Simulation summary

## NiAl2 in Immm
MEAM (force field) results
cell volume (6 atoms): 79.95 Å³

## HfSSe in P3m1
r2SCAN+D3(BJ) results
unit-cell volume: 70.85 Å³
number of atoms in the cell: 3

## WSiP3 in P-3m1
DFT-r2SCAN results
conventional cell volume: 183.7 Å³
number of atoms in the cell: 10

## KCuO in I4/mmm
DFT-HSE06 results
conventional cell volume (24 atoms): 481.9 Å³